First-principles data

- LuInSe2 (R-3m): r²SCAN+rVV10 unit-cell volume (hexagonal axes) 324.8 Å³, number of atoms in the cell 12, volume per atom 27.07 Å³
- ScSeZr (#129): PBEsol unit-cell volume 125.7 Å³, number of formula units Z 2
- CN₄Ti₃V₂ (#160): GFN1-xTB (tight binding) unit-cell volume (hexagonal axes) 256.6 Å³, number of formula units Z 3
- face-centered cubic Ni: r2SCAN unit-cell volume (4 atoms) 42.16 Å³
- NaBi(SO4)2 (C2/m): r2SCAN unit-cell volume (24 atoms) 342.2 Å³
- GeSi₃ (#160): GFN1-xTB (tight binding) unit-cell volume (hexagonal axes, 12 atoms) 270.3 Å³
- GaO₃Y (#12): PBEsol unit-cell volume 267.8 Å³, number of atoms in the cell 20
- WMo3 (P4/mmm): r2SCAN unit-cell volume 62.78 Å³, number of formula units Z 1
- C₄CuN₃ (#167): r2SCAN unit-cell volume (hexagonal axes) 542.9 Å³, number of atoms in the cell 48, volume per atom 11.31 Å³
- HgAs2O6 (P-31m): MACE-MPA-0 (machine-learned potential) unit-cell volume 109.0 Å³, number of formula units Z 1, volume per atom 12.11 Å³
- AuIr₂La₂ (#71): r2SCAN unit-cell volume (Z = 2) 226.3 Å³
- B₂CNi₂Y (#139): PET-OMat-S (machine-learned potential) unit-cell volume (Z = 2) 130.3 Å³
- Na2Ba4O4(O2) (R3m): r2SCAN unit-cell volume (hexagonal axes, 36 atoms) 664.2 Å³
- NbO₆ScSr₂ (#123): PBE unit-cell volume (10 atoms) 135.6 Å³
- Co₂MgNb (#225): r2SCAN unit-cell volume (16 atoms) 218.6 Å³
- IrMn₂O₆ (#12): r²SCAN+U unit-cell volume 185.6 Å³, number of atoms in the cell 18
- Mn2GaC MAX phase (P63/mmc): r2SCAN unit-cell volume 90.32 Å³, number of formula units Z 2
- CaGe₂PdRu (#119): PBEsol unit-cell volume 178.1 Å³, number of formula units Z 2, volume per atom 17.81 Å³
- Ba₂O₆ScTa (#123): PBE unit-cell volume 143.2 Å³, number of atoms in the cell 10, volume per atom 14.32 Å³
- La2Ir3CuAl4 (P-4m2): r2SCAN unit-cell volume 188.4 Å³, number of formula units Z 1
- La2LuAlO6 (I4/m): PBEsol unit-cell volume 250.0 Å³, number of formula units Z 2, volume per atom 12.50 Å³
- PdPtSi2S6 (Cm): rev-vdW-DF2 unit-cell volume (Z = 2) 414.5 Å³
- Sr4AcAsSe4 (P4/nmm): r²SCAN+rVV10 unit-cell volume 621.2 Å³, number of atoms in the cell 20
- NbRh₆Ta (#123): PET-OMAD-S (machine-learned potential) unit-cell volume (8 atoms) 113.6 Å³, volume per atom 14.20 Å³